Computed values

formula, space group, method, remark, result
monoclinic Ba8Sn2Bi, C2/m, r²SCAN, -, stiffness coefficient c46 -0.6 GPa
orthorhombic Y2AgIn3, Pmm2, r²SCAN, -, stiffness coefficient c11 91.6 GPa; stiffness coefficient c12 44.5 GPa; stiffness coefficient c13 42.4 GPa; stiffness coefficient c22 130 GPa; stiffness coefficient c23 50.7 GPa; stiffness coefficient c33 138 GPa
monoclinic GeSe2F5, C2/m, r²SCAN+rVV10, -, stiffness coefficient c11 29.0 GPa; stiffness coefficient c12 11.4 GPa; stiffness coefficient c13 19.0 GPa; stiffness coefficient c22 211 GPa; stiffness coefficient c23 18.9 GPa; stiffness coefficient c33 50.5 GPa
monoclinic Sn3WO6, C2/c, r²SCAN+rVV10, -, stiffness coefficient c11 54.3 GPa; stiffness coefficient c12 23.5 GPa; stiffness coefficient c13 5.0 GPa; stiffness coefficient c22 95.0 GPa; stiffness coefficient c23 22.5 GPa; stiffness coefficient c33 70.8 GPa
rhombohedral Ba3Bi2O8, R-3m, r²SCAN, -, stiffness coefficient c11 87.3 GPa; stiffness coefficient c12 37.9 GPa; stiffness coefficient c13 56.8 GPa; stiffness coefficient c33 170 GPa; stiffness coefficient c44 12.8 GPa; stiffness coefficient c14 -3.7 GPa
orthorhombic ZrAu2Zn, Pmmn, r²SCAN, -, stiffness coefficient c11 193 GPa; stiffness coefficient c12 133 GPa; stiffness coefficient c13 110 GPa; stiffness coefficient c22 143 GPa; stiffness coefficient c23 141 GPa; stiffness coefficient c33 190 GPa
triclinic C7H13NO2, P-1, r²SCAN+rVV10, -, stiffness coefficient c44 10.7 GPa; stiffness coefficient c55 8.1 GPa; stiffness coefficient c66 7.5 GPa; stiffness coefficient c14 -4.0 GPa; stiffness coefficient c15 -4.3 GPa; stiffness coefficient c16 -2.5 GPa
monoclinic Zr2TiPd4As4, Pm, r²SCAN, -, stiffness coefficient c11 170 GPa; stiffness coefficient c12 102 GPa; stiffness coefficient c13 94.1 GPa; stiffness coefficient c22 196 GPa; stiffness coefficient c23 115 GPa; stiffness coefficient c33 244 GPa
monoclinic Cu2UO2(PO4)2, C2/m, r²SCAN, -, stiffness coefficient c44 33.3 GPa; stiffness coefficient c55 32.5 GPa; stiffness coefficient c66 44.9 GPa; stiffness coefficient c15 -15.7 GPa; stiffness coefficient c25 -33.4 GPa; stiffness coefficient c35 -40.0 GPa
Ti3PdPt2Zn2Al, Amm2, r²SCAN, -, stiffness coefficient c44 82.0 GPa; stiffness coefficient c55 67.4 GPa; stiffness coefficient c66 71.0 GPa
orthorhombic YCo2GaC, Cmcm, r²SCAN, -, stiffness coefficient c44 53.9 GPa; stiffness coefficient c55 101 GPa; stiffness coefficient c66 68.3 GPa
monoclinic Au2Se3, C2/c, r²SCAN+rVV10, elastically unstable, stiffness coefficient c11 118 GPa; stiffness coefficient c12 49.3 GPa; stiffness coefficient c13 34.0 GPa; stiffness coefficient c22 72.7 GPa; stiffness coefficient c23 32.8 GPa; stiffness coefficient c33 33.3 GPa
YAg, Cmcm, r²SCAN, elastically unstable, stiffness coefficient c44 21.0 GPa; stiffness coefficient c55 32.3 GPa; stiffness coefficient c66 -2.6 GPa
monoclinic Hf2ZrNi2Pt2As4, Pm, r²SCAN, -, stiffness coefficient c46 7.7 GPa
monoclinic Rh2Al9, P21/c, r²SCAN, -, stiffness coefficient c44 82.9 GPa; stiffness coefficient c55 62.0 GPa; stiffness coefficient c66 70.1 GPa; stiffness coefficient c15 -18.6 GPa; stiffness coefficient c25 4.7 GPa; stiffness coefficient c35 -12.4 GPa
triclinic Y4Ti3O12, P-1, r²SCAN, -, stiffness coefficient c11 224 GPa; stiffness coefficient c12 112 GPa; stiffness coefficient c13 97.1 GPa; stiffness coefficient c22 239 GPa; stiffness coefficient c23 101 GPa; stiffness coefficient c33 200 GPa
monoclinic Ba3Pd4Al2, C2/m, r²SCAN, -, stiffness coefficient c11 64.9 GPa; stiffness coefficient c12 39.7 GPa; stiffness coefficient c13 30.2 GPa; stiffness coefficient c22 89.9 GPa; stiffness coefficient c23 35.5 GPa; stiffness coefficient c33 58.4 GPa
Ca2AlMoO5, Cc, r²SCAN+U, -, stiffness coefficient c11 221 GPa; stiffness coefficient c12 89.4 GPa; stiffness coefficient c13 83.8 GPa; stiffness coefficient c22 200 GPa; stiffness coefficient c23 126 GPa; stiffness coefficient c33 184 GPa
orthorhombic HfPtAl2, Cmcm, r²SCAN, -, stiffness coefficient c11 264 GPa; stiffness coefficient c12 90.5 GPa; stiffness coefficient c13 134 GPa; stiffness coefficient c22 299 GPa; stiffness coefficient c23 102 GPa; stiffness coefficient c33 192 GPa
rhombohedral Sr3TeO6, R-3, r²SCAN, -, stiffness coefficient c11 188 GPa; stiffness coefficient c12 81.7 GPa; stiffness coefficient c13 61.7 GPa; stiffness coefficient c33 171 GPa; stiffness coefficient c44 36.7 GPa; stiffness coefficient c14 -21.9 GPa
Ba4Si2Te5Se3, P1, r²SCAN+rVV10, -, stiffness coefficient c45 0.0 GPa; stiffness coefficient c46 -0.1 GPa; stiffness coefficient c56 2.2 GPa
C18H12CrF6, P-1, r²SCAN+rVV10, -, stiffness coefficient c24 -3.1 GPa; stiffness coefficient c25 1.6 GPa; stiffness coefficient c26 2.3 GPa; stiffness coefficient c34 3.6 GPa; stiffness coefficient c35 0.2 GPa; stiffness coefficient c36 1.0 GPa
monoclinic CaMoSiO5, C2/c, r²SCAN+U, -, stiffness coefficient c46 14.3 GPa
monoclinic Sb2AsS2, C2/m, r²SCAN+rVV10, -, stiffness coefficient c11 59.6 GPa; stiffness coefficient c12 15.8 GPa; stiffness coefficient c13 7.1 GPa; stiffness coefficient c22 97.4 GPa; stiffness coefficient c23 34.2 GPa; stiffness coefficient c33 54.1 GPa
Ti3NbFe, C2/m, r²SCAN, -, stiffness coefficient c11 209 GPa; stiffness coefficient c12 88.5 GPa; stiffness coefficient c13 99.5 GPa; stiffness coefficient c22 191 GPa; stiffness coefficient c23 90.1 GPa; stiffness coefficient c33 180 GPa
monoclinic Hf2PtP, P21/m, r²SCAN, -, stiffness coefficient c44 132 GPa; stiffness coefficient c55 88.4 GPa; stiffness coefficient c66 96.3 GPa; stiffness coefficient c15 -20.7 GPa; stiffness coefficient c25 1.2 GPa; stiffness coefficient c35 6.1 GPa
cubic YPd7, Fm-3m, r²SCAN, -, stiffness coefficient c11 189 GPa; stiffness coefficient c12 142 GPa; stiffness coefficient c44 76.9 GPa
monoclinic Y2IrGa2, C2/m, r²SCAN, -, stiffness coefficient c44 60.8 GPa; stiffness coefficient c55 50.7 GPa; stiffness coefficient c66 51.8 GPa; stiffness coefficient c15 -5.0 GPa; stiffness coefficient c25 7.6 GPa; stiffness coefficient c35 -5.1 GPa
Co3(BO3)(PO4), Cm, r²SCAN+U, -, stiffness coefficient c11 162 GPa; stiffness coefficient c12 68.2 GPa; stiffness coefficient c13 90.8 GPa; stiffness coefficient c22 190 GPa; stiffness coefficient c23 58.9 GPa; stiffness coefficient c33 187 GPa
rhombohedral Cu2O3, R-3c, r²SCAN, -, stiffness coefficient c11 330 GPa; stiffness coefficient c12 151 GPa; stiffness coefficient c13 151 GPa; stiffness coefficient c33 309 GPa; stiffness coefficient c44 106 GPa; stiffness coefficient c14 -4.0 GPa
orthorhombic RbY(SeO3)2, Pnma, r²SCAN, -, stiffness coefficient c44 27.0 GPa; stiffness coefficient c55 18.5 GPa; stiffness coefficient c66 18.5 GPa
monoclinic Pr4B4O11F2, C2/c, r²SCAN, -, stiffness coefficient c44 73.2 GPa; stiffness coefficient c55 63.8 GPa; stiffness coefficient c66 68.9 GPa; stiffness coefficient c15 -14.4 GPa; stiffness coefficient c25 -5.0 GPa; stiffness coefficient c35 -5.0 GPa